Calculated properties

| formula | symmetry | method | result |
|---|---|---|---|
| TaW5Mo4 | P4/mmm | EAM (force field) | volume of the unit cell 160.5 Å³; number of formula units Z 1 |
| cubic Na6CdI8 | Fm-3m, No. 225 | PBE+D3 | cell volume 2054 Å³; number of atoms in the cell 60 |
| rhombohedral ZnIn2S4 | - | PBE+D3(BJ) | cell volume (hexagonal axes, 21 atoms) 476.7 Å³ |
| ThTe | Fm-3m | DFT-r2SCAN | unit cell volume (Z = 4) 252.4 Å³ |
| rhombohedral Sr3BiO6 | R-3, No. 148 | DFT-r2SCAN | unit cell volume (hexagonal axes) 1049 Å³; number of formula units Z 6 |
| monoclinic YAl2Cu3O6 | C2/m, No. 12 | PBE+U | volume of the unit cell (Z = 2) 287.9 Å³; volume per atom 12.00 Å³ |
| tetragonal Ta3W2 | I4/mmm, No. 139 | EAM (force field) | volume of the conventional unit cell (Z = 2) 170.2 Å³ |
| tetragonal TiTaNb2C4 | P4/mmm, No. 123 | DFT-PBEsol | unit cell volume 85.98 Å³; number of formula units Z 1 |
| monoclinic CuAl2Cl7 | C2, No. 5 | r2SCAN+rVV10 | cell volume V (Z = 2) 483.2 Å³ |
| trigonal Au3Cu2 | P-3m1, No. 164 | PET-MAD-S 1.6 (machine-learned potential) | volume of the unit cell 82.26 Å³; number of formula units Z 1; volume per atom 16.45 Å³ |
| HfO2 | P42/nmc | DFT-PBEsol | volume of the unit cell (6 atoms) 65.39 Å³ |
| trigonal HfSn2S3Se3 | P3m1, No. 156 | HSE06+D3(BJ) | conventional cell volume 206.4 Å³; number of formula units Z 1 |